crystal	space group	method	conductivity-to-relaxation-time ratio (undoped, a direction, 600 K) [×10¹⁸ per Ω m s]	conductivity-to-relaxation-time ratio (undoped, a direction, 900 K) [×10¹⁸ per Ω m s]	undoped conductivity σ along lattice vector c divided by scattering time τ at 600 K [×10¹⁸ per Ω m s]	undoped conductivity σ along lattice vector c divided by scattering time τ at 900 K [×10¹⁸ per Ω m s]
Ag₈SF₆	R3̄	HSE06 with spin–orbit coupling	0.00023	0.014	0.00025	0.015